DFT results

When monoclinic Mn2O(BO3) (P21/c) is calculated with r²SCAN+U, the 44 component of the elastic stiffness tensor in Voigt notation is 73.7 GPa, the 55 component of the elastic stiffness tensor in Voigt notation is 38.4 GPa, the 66 component of the elastic stiffness tensor in Voigt notation is 39.8 GPa, the 15 component of the elastic stiffness tensor in Voigt notation is -1.2 GPa, the 25 component of the elastic stiffness tensor in Voigt notation is 0.9 GPa and the 35 component of the elastic stiffness tensor in Voigt notation is -8.2 GPa.
We ran HSE06 hybrid DFT on CsTlCrCl6 (P312) and found that its largest sphere-integrated Cr moment magnitude is 2.73 μ_B and its largest sphere-integrated Tl moment magnitude is 0.29 μ_B.